When cubic MnRhCoAl (space group P-43m, #215) is calculated with PBEsol+SOC, the density of electronic states g(E) within roughly 0.4 eV on either side of the Fermi level is 0.677 states/eV per atom, the largest single-site spin moment (m_max) is 3.233 μ_B, the largest absolute orbital contribution to an atom's magnetic moment is 0.023 μ_B and the ΔE relative to the F-43m configuration is 43.82 meV atom⁻¹.
When rhombohedral SrAu2In (space group R-3m, #166) is calculated with r2SCAN+rVV10, the density of electronic states g(E) within roughly 0.4 eV on either side of the Fermi level is 0.436 states/eV per atom.
We ran GGA-PBEsol on a neutral O vacancy in Sr2MoAlO6 (space group Fm-3m) (40-atom cell) and found that its density of electronic states g(E) within roughly 0.4 eV on either side of the Fermi level is 0.339 states/eV per atom, its spin polarization near the Fermi level is 61.26 %, its total magnetic moment per cell is 5.946 μ_B and its largest single-site spin moment (m_max) is 1.048 μ_B.
We ran HISS on defect pyrochlore lead metastannate (at 6 GPa) and found that its density of electronic states g(E) within roughly 0.4 eV on either side of the Fermi level is 0.279 states/eV per atom.